DFT results

| compound | symmetry | experiment | method | fully quasi-harmonic mean linear thermal expansivity at T = 300 K computed with r2SCAN [×10⁻⁶ K⁻¹] | degree of cancellation of the positive thermal expansivity contribution by negative-γ phonon modes at T = 300 K (r2SCAN meta-GGA) [%] |
|---|---|---|---|---|---|
| fluorite-type CoSi2 | Fm-3m | linear thermal expansion coefficient = 10.14 10⁻⁶/K | r2SCAN | 8.5 | 0.00 |